Ag₆Ge₂O₇ [P2₁] by r²SCAN → B/G ratio 4.70, P-wave velocity VP 3.55 km/s, shear wave velocity 1.45 km/s, vm 1.64 km/s, Debye temperature 200 K, minimum lattice thermal conductivity 0.60 W/(m K)
PuMn₂ [R3̄m] by r²SCAN (remark: metallic, and in good metals electrons carry most of the heat) → B/G ratio 1.23, P-wave velocity VP 3.42 km/s, shear wave velocity 2.14 km/s, vm 2.35 km/s, Debye temperature 267 K, minimum lattice thermal conductivity 0.62 W/(m K)